| compound | space group | method | result | lab value |
|---|---|---|---|---|
| palladium(IV) oxide | R$\bar{3}$m | r2SCAN+rVV10 | E above hull 68 meV atom⁻¹; cohesive energy per atom 3.82 eV/atom; mass density 5.90 g/cm3 | PdO2 (rutile, P42/mnm): density = 7.44 g/cm³ (powder, pycnometric) |
| stannite copper cadmium germanium selenide | - | DFT (r2SCAN) | average volume per atom 23 Å^3/atom | - |
| Mg$_{6}$Sr$_{2}$Si$_{3}$ | P$\bar{6}$2m | DFT (r2SCAN) | modulus of rigidity 31.6 GPa; E 76.8 GPa; Poisson ratio 0.22; mass density 2.50 g/cm3; bulk modulus of elasticity 45.3 GPa; Ranganathan–Ostoja-Starzewski anisotropy index 0.10 | - |
| hafnium fluoride | I4$_{1}$/amd | DFT (r2SCAN) | calculated smallest direct gap including spin–orbit coupling (SOC) 7.43 eV | - |